First-principles data

| Compound | Space group | Functional | Result |
|---|---|---|---|
| Co$_{2}$Ni$_{3}$ | Fdd2 | r²SCAN | field gradient Vzz (Co) 2.46 ×10²¹ V/m²; field gradient's asymmetry (Co) 0.84; quadrupole coupling size (Co) 25.0 MHz; highest NQR line (Co) 4.94 MHz |
| K$_{3}$Ca$_{2}$WO$_{6}$ | C2/m | r²SCAN+U | field gradient Vzz (Ca) 3.55 ×10²¹ V/m²; field gradient's asymmetry (Ca) 0.21; quadrupole coupling size (Ca) 3.50 MHz; highest NQR line (Ca) 0.747 MHz; field gradient Vzz (W) 6.15 ×10²¹ V/m²; field gradient's asymmetry (W) 0.34 |
| C$_{3}$H$_{9}$N$_{9}$O | P2$_{1}$ | r²SCAN+rVV10 | field gradient Vzz (O) -13.0 ×10²¹ V/m²; field gradient's asymmetry (O) 0.67; quadrupole coupling size (O) 8.06 MHz; highest NQR line (O) 2.25 MHz |
| Ag$_{3}$F$_{4}$ | P6$_{3}$/m | r²SCAN | field gradient Vzz (Ag) 1.33 ×10²¹ V/m²; field gradient's asymmetry (Ag) 0.94 |
| Tl$_{2}$MnBr$_{3}$F | Immm | r²SCAN+U+rVV10 | field gradient Vzz (F) 9.03 ×10²¹ V/m²; field gradient's asymmetry (F) 0.04 |
| BiMnS$_{2}$Br | C2/m | r²SCAN | field gradient Vzz (Bi) -31.0 ×10²¹ V/m²; field gradient's asymmetry (Bi) 0.22; quadrupole coupling size (Bi) 316 MHz; highest NQR line (Bi) 52.5 MHz; field gradient Vzz (Br) -11.4 ×10²¹ V/m²; field gradient's asymmetry (Br) 0.18 |
| Sc$_{3}$Rh$_{2}$Ge$_{3}$ | Cmcm | r²SCAN | field gradient Vzz (Rh) 5.34 ×10²¹ V/m²; field gradient's asymmetry (Rh) 0.72 |
| K$_{3}$ScV$_{2}$O$_{8}$ | P$\bar{3}$m1 | r²SCAN | field gradient Vzz (Sc) -0.66 ×10²¹ V/m²; field gradient's asymmetry (Sc) 0.00; quadrupole coupling size (Sc) 3.49 MHz; highest NQR line (Sc) 0.749 MHz; field gradient Vzz (V) -2.69 ×10²¹ V/m²; field gradient's asymmetry (V) 0.00 |